* KNiMoF6 (F-43m): r²SCAN unit cell volume (36 atoms) 529.2 Å³
* Ca2PH (R-3m): PBE unit cell volume (hexagonal axes, Z = 3) 266.2 Å³, volume per atom 22.18 Å³
* Ir2PbGa2 (P63/mmc): vdW-DF3-opt1 unit cell volume 186.1 Å³, number of atoms in the cell 10
* Cd3InAlS6 (R3m): PET-OMat-S+D3(BJ) (machine-learned potential) unit cell volume (hexagonal axes) 763.5 Å³, number of atoms in the cell 33, volume per atom 23.14 Å³
* LaRu2B2 (Fddd): r2SCAN+rVV10 unit cell volume (Z = 8) 600.1 Å³
* TaMn2B4 (Immm): r²SCAN unit cell volume (Z = 2) 123.3 Å³, volume per atom 8.810 Å³
* Re3Fe2 (P4132): r²SCAN unit cell volume (20 atoms) 264.4 Å³, volume per atom 13.22 Å³
* RbCaAs (P4/nmm): r²SCAN unit cell volume (6 atoms) 210.2 Å³
* TaV2Mo3 (Cmmm): r²SCAN unit cell volume 181.5 Å³, number of formula units Z 2
* Na2MnTeO6 (P-31c): r²SCAN unit cell volume 237.4 Å³, number of formula units Z 2
* LaTaPt2Sn2 (Pmn21): r²SCAN unit cell volume (Z = 2) 280.9 Å³
* In4NP3 (R3m): GFN1-xTB (tight binding) unit cell volume (hexagonal axes) 584.7 Å³, number of formula units Z 3, volume per atom 24.36 Å³
* YAlO3 (yttrium orthoaluminate) (Imma): r²SCAN unit cell volume 202.3 Å³, number of atoms in the cell 20
* Ba2TiSnO6 (Amm2): PBE unit cell volume 288.9 Å³, number of formula units Z 2
* MgB4 (Pnma): r²SCAN unit cell volume (20 atoms) 177.6 Å³, volume per atom 8.880 Å³
* CsAgS (Cmcm): r2SCAN+rVV10 unit cell volume (12 atoms) 384.6 Å³, volume per atom 32.05 Å³
* Cd3ZnTeS3 (Pmm2): Stillinger-Weber (force field) unit cell volume 205.3 Å³, number of formula units Z 1
* CoGaIO6 (P-31c): r²SCAN unit cell volume 194.4 Å³, number of atoms in the cell 18
* Ga3AlP4 (Amm2): SOGGA11 unit cell volume (16 atoms) 325.9 Å³, volume per atom 20.37 Å³
* Li6VSe4Br3 (R3): r²SCAN unit cell volume (hexagonal axes, 42 atoms) 1024 Å³
* Pb2SSe (R-3m): PBE unit cell volume (hexagonal axes, 12 atoms) 342.4 Å³
* Zr3Pt2PdAlIn2 (Amm2): PBEsol unit cell volume (Z = 2) 332.8 Å³, volume per atom 18.49 Å³
* InAlS3 (R32): SevenNet-l3i5 (machine-learned potential) unit cell volume (hexagonal axes, 30 atoms) 605.6 Å³, volume per atom 20.19 Å³
* NbTiSi2 (Cmmm): WC unit cell volume (8 atoms) 119.9 Å³, volume per atom 14.99 Å³
* NbTaS3Te (P3m1): LDA unit cell volume 119.7 Å³, number of formula units Z 1
* BaAg2Ge2 (I4/mmm): PBEsol unit cell volume (Z = 2) 221.2 Å³
* SbF3 (antimony trifluoride) (R-3): PBE unit cell volume (hexagonal axes, 24 atoms) 526.8 Å³, volume per atom 21.95 Å³
* SnPbGe2 (Pmc21): AM05 unit cell volume 243.4 Å³, number of atoms in the cell 8
* WC-type niobium nitride (P-6m2): SevenNet-l3i5 (machine-learned potential) unit cell volume 22.22 Å³, number of formula units Z 1
* CsRbNa2Cd2O4 (C2): PET-OMat-S (machine-learned potential) unit cell volume 389.0 Å³, number of formula units Z 2
* Ca3LaCd4Si4 (C2/m): MACE-MPA-0 (machine-learned potential) (remark: doubtful: it relaxed to a cell whose proportions differ from the given one's by over 8%) unit cell volume (Z = 2) 561.2 Å³
* epsilon-gallium selenide: r2SCAN+D4 unit cell volume 197.2 Å³, number of formula units Z 4